Simulation summary

Q: What does PBEsol give for Ti9Re7Ni2 (Cmmm) (partner: Cu(111), face: (0 1 0))?
A: The work of adhesion to Cu(111) (PBEsol) is 3.79 J m⁻² and the PBEsol wetting ratio with Cu(111) is 1.15.